crystal	symmetry	theory	bulk elastic modulus [GPa]
AgCd2GaSe4	I-42m	GGA-PBEsol	56
TaWC	P3m1	r²SCAN	300
Mn10Ge3Si3	P-62m	r²SCAN	130
Mo2Te3Se	P-6m2	r2SCAN+rVV10	42